First-principles data

monoclinic YAM, evaluated at temperature T = 600 K
functional: r²SCAN
phononic part of the thermal conductivity for heat flow along the crystallographic a axis: 1.7 W m-1 K-1
lattice thermal conductivity along the b axis: 1.7 W m-1 K-1
κ<sub>lat</sub> (c axis): 1.4 W m-1 K-1

NaCaAsO4 [I-4]
functional: HSE06+BSE
exciton binding energy (lowest direct state): 1.428 eV
BSE refractive index at 589 nm: 1.648

SbTe2 [P-3m1]
functional: r²SCAN+rVV10
E<sub>form</sub>: -0.04 eV per atom

KPrS<sub>2</sub> [R-3m], biaxially strained by +1.6% in the (0001) plane
functional: PBEsol
magnetic moment per atom: 0.50 μ_B/atom

KS<sub>3</sub> [P2<sub>1</sub>/c]
functional: r²SCAN+rVV10
B/G: 1.92
longitudinal sound velocity v<sub>L</sub>: 3.40 km/s
transverse elastic wave velocity v<sub>t</sub>: 1.88 km/s
Debye-averaged speed of sound: 2.10 km/s
T<sub>D</sub>: 209 K
amorphous limit of the lattice thermal conductivity: 0.45 W m-1 K-1

tetragonal scheelite BVO
functional: r²SCAN
conduction-band effective mass parallel to the ab plane: 0.96 mₑ
effective electron mass in the c direction: 8.2 mₑ

thiogallate-type cadmium thioaluminate
functional: r²SCAN
compression modulus: 44 GPa
experiment: bulk modulus = 44.6 GPa (defect chalcopyrite, second-order Birch-Murnaghan fit, high-pressure X-ray diffraction)

C8H6S2 [P21/c]
functional: r²SCAN+rVV10
E<sub>form</sub>: 0.07 eV per atom